First-principles data

Formula	Symmetry	Functional	Remark	Result
MgHgCd2Te4	I-42m	HSE06 hybrid DFT	-	theoretical least direct gap 1.60 eV
amorphous As31Ge27Te42	-	r2SCAN+rVV10	a learned potential made the glass	density 5.23 g/cm³